| Formula | Symmetry | Functional | Average Bader volume per Fr atom [Å^3] | Average Bader volume per Ru atom [Å^3] | Average Bader volume per S atom [Å^3] | Average Bader volume per O atom [Å^3] |
|---|---|---|---|---|---|---|
| FrRu(SO4)2 | C2/m | DFT (r2SCAN) | 40.7 | 12.0 | 3.6 | 15.0 |